We ran r2SCAN meta-GGA on K2RbBiF6 (space group R3, no. 146) ((11-20) in-plane biaxial strain of +2%) and found that its computed min. direct gap is 5.351 eV.

When red copper oxide (space group Imma, no. 74) is calculated with r²SCAN + spin-orbit coupling (remark: The undoped crystal's own electrons and holes change the coefficient by 10 μV/K or more up to 10²⁰ per cm³ at 300 K, up to 10²¹ at 600 K and up to 10²¹ at 900 K, and the second set's often at heavier doping and lower temperature too. Those values, of which some even have their sign reversed, hang on the overlap, and on giving electrons and holes the same relaxation time. r2SCAN can close a real gap. HSE06 gives these bands a gap of 0.80 eV), the intrinsic thermopower at 300 K is -60 μV/K, the intrinsic thermopower at 600 K is -63 μV/K and the intrinsic thermopower at 900 K is -65 μV/K.

When Sc3Zr2In3 (space group Immm) is calculated with r2SCAN meta-GGA, the Drude plasma frequency is 2.32 eV, the v_F,rms is 2.67 ×10⁵ m/s, the product of resistivity and mean free path is 27.8 ×10⁻¹⁶ Ω m², the lowest plasma frequency ω_p is 1.65 eV, the highest plasma frequency ω_p in any direction is 2.81 eV and the ρ_0λ along the best axis is 20.8 ×10⁻¹⁶ Ω m².

We ran r²SCAN+rVV10 with HSE06 band edges on BaTe2 (112) on a CdSiAs2 (110) substrate and found that its valence band offset E_v(film) − E_v(substrate) is 0.404 eV and its conduction band offset E_c(film) − E_c(substrate) is 0.0301 eV.